Computed values

Crystal  Space group  Method  Calculated band gap [eV]
MoSeTe  P3m1, No. 156  HSE06 hybrid DFT  0.00